First-principles data

CsTmZnTe3 (space group Cmcm) by r²SCAN+rVV10 → elastic stiffness constant C11 58.1 GPa, elastic stiffness constant C12 13.7 GPa, elastic stiffness constant C13 9.1 GPa, elastic stiffness constant C22 29.4 GPa, elastic stiffness constant C23 11.0 GPa, elastic stiffness constant C33 71.4 GPa